{"compound": "epsilon-Hf₃N₂", "method": "Ziman's formula (on r2SCAN's electron-phonon coupling, with PBEsol's spin-orbit correction)", "rise of the phonon-limited resistivity with temperature at 300 K in r2SCAN, with any correction for spin-orbit coupling [% per K]": 0.411}